r²SCAN+D4 gives NbS2Br2 in P-1 a conventional cell volume (Z = 2) of 248.9 Å³ and a volume per atom of 24.89 Å³.
r²SCAN+rVV10 predicts that Hf2Br3Cl3 in P-62m has a unit-cell volume of 226.2 Å³ and a number of formula units Z of 1.
OFR2 gives chrome carbide in P4/mbm a cell volume V of 83.57 Å³, a number of formula units Z of 2 and a volume per atom of 8.357 Å³.
r²SCAN+U+rVV10 predicts that Fe2O13N4 in C2 has a volume of the unit cell of 453.0 Å³ and a number of atoms in the cell of 38.
r²SCAN predicts that SrNbF7 in P21/m has a conventional cell volume (Z = 2) of 235.4 Å³ and a volume per atom of 13.08 Å³.
HSE gives ZrPo in P63/mmc a unit-cell volume of 102.4 Å³, a number of formula units Z of 2 and a volume per atom of 25.60 Å³.
r²SCAN predicts that Ge4Si3C in Cm has a conventional cell volume (16 atoms) of 298.7 Å³.
r²SCAN+rVV10 predicts that GaZn2AgTe4 in I-42m has a volume of the conventional unit cell (Z = 2) of 465.4 Å³.
GGA-PBEsol gives IrRu in R-3m a conventional cell volume (hexagonal axes) of 82.09 Å³ and a number of atoms in the cell of 6.
r²SCAN predicts that Cu7NaP16 in P1 has a unit cell volume (24 atoms) of 396.2 Å³.
GGA-PBEsol predicts that SbGa3O6 in R3 has a unit cell volume (hexagonal axes, Z = 3) of 325.5 Å³.
vdW-DF-cx predicts that cuprous ferrite in C2/m has a unit-cell volume (Z = 2) of 87.67 Å³ and a volume per atom of 10.96 Å³.
r²SCAN gives Nb6As5P in P-62m a volume of the unit cell of 208.1 Å³ and a number of formula units Z of 1.
r²SCAN gives VWSi2 in Pm a volume of the unit cell of 383.0 Å³ and a number of formula units Z of 7.
MS2 predicts that TiV in P-6m2 has a cell volume V of 30.68 Å³ and a number of atoms in the cell of 2.
HSE predicts that CsCuZnSe2 in I-4m2 has a unit-cell volume (10 atoms) of 255.6 Å³.